Computed values

| compound | space group | system | method | result |
|---|---|---|---|---|
| Hg₂GeSiP₄ | I4̄ | negative charge carriers (e⁻) | HSE06 + spin-orbit coupling | highest power factor over relaxation time (with a coefficient of at least 100 microvolt per K, 300 K) 4.8 ×10¹⁰ W/(m K² s); highest power factor over relaxation time (with a coefficient of at least 100 microvolt per K, 600 K) 17 ×10¹⁰ W/(m K² s); highest power factor over relaxation time (with a coefficient of at least 100 microvolt per K, 900 K) 47 ×10¹⁰ W/(m K² s) |
| MgAgScTe3 | Cm | - | PBEsol | volume 33.0 Å³ per atom |